Calculated properties

According to r²SCAN+rVV10, Fm-3m Ni(110) on F-43m CdSe(110) has a shortest film–substrate distance of 2.39 Å and an interface dipole barrier of -0.184 eV.

At the r²SCAN+rVV10 level, TaN (10$\bar{1}$0) [P$\bar{6}$m2]/rhombohedral KTbS$_2$ (10$\bar{1}$4) shows a shortest film–substrate distance of 2.38 Å and an interface dipole barrier of 1.77 eV.

According to r²SCAN+rVV10, cubic BaNbO$_3$ (111)/hexagonal InGaO$_3$ (0001) has a shortest film–substrate distance of 1.76 Å and an interface dipole barrier of -0.39 eV.

According to r²SCAN+rVV10, tetragonal Ni$_2$B (101)/tetragonal AgGaS$_2$ (110) has a shortest film–substrate distance of 2.18 Å and an interface dipole barrier of -0.144 eV.

At the r²SCAN+rVV10 level, cubic MgPd (110)/SiO$_2$ (101) [I$\bar{4}$2d] shows a shortest film–substrate distance of 1.93 Å.

According to r²SCAN+rVV10, P6/mmm SrAg5(10-10) on P63/mmc MoS2(0001), fit 2 has a shortest film–substrate distance of 2.83 Å and an interface dipole barrier of -1.67 eV.

At the r²SCAN+rVV10 level, hexagonal NbSe$_2$ (0001)/cubic YNiSb (110) shows a shortest film–substrate distance of 2.56 Å and an interface dipole barrier of 2.10 eV.

According to r²SCAN+rVV10, monoclinic Sr$_2$Ru$_3$O$_{10}$ (110)/orthorhombic Ba$_3$P$_4$ (100) has a shortest film–substrate distance of 1.52 Å.